Computed values

MgCd2Se2S (space group Cmc21), (110) surface, ending in CdSe over CdSe, from the bulk band edges by HSE06 → VBM depth below vacuum 6.67 eV
(001)-oriented Ba2Zn2B6O13 surface (space group #2), O-terminated, with Zn beneath, from the bulk band edges by r2SCAN → VBM depth below vacuum 6.88 eV